r²SCAN run on Ru2ZnGa2 [P4/mbm] finished: intensity reflection coefficient at 450 nm = 42 %, intensity reflection coefficient at 550 nm = 44 %, intensity reflection coefficient at 633 nm = 51 %, intensity reflection coefficient at 650 nm = 52 %
r²SCAN run on BaRh2Sn [P63/mmc] finished: intensity reflection coefficient at 450 nm = 47 %, intensity reflection coefficient at 550 nm = 48 %, intensity reflection coefficient at 633 nm = 50 %, intensity reflection coefficient at 650 nm = 51 %